Calculated properties

compound & space group & theory & result \\
\hline
CrPaTaO$_{6}$ (chromium protactinium tantalum oxide) & No. 15 & r²SCAN+U & magnitude of the Cr spin magnetic moment with spin-orbit coupling 3.15 μ_B; net spin moment μ$_{S}$ from a spin-orbit calculation 4.00 μB per formula unit \\
Rb$_{2}$CrSnF$_{6}$ (rubidium chromium tin fluoride) & No. 12 & r²SCAN+U & magnitude of the Cr spin magnetic moment with spin-orbit coupling 3.13 μ_B \\
CoVTe₄ & Pmn2₁ & r²SCAN+rVV10 & magnitude of the Co spin magnetic moment with spin-orbit coupling 0.37 μ_B; magnitude of the V spin magnetic moment with spin-orbit coupling 1.45 μ_B; net spin moment μ$_{S}$ from a spin-orbit calculation 0.93 μB per formula unit \\
Na$_{3}$Sr$_{2}$EuBiAs$_{2}$ & No. 38 & r²SCAN+rVV10 & magnitude of the Eu spin magnetic moment with spin-orbit coupling 6.90 μ_B; net spin moment μ$_{S}$ from a spin-orbit calculation 6.98 μB per formula unit \\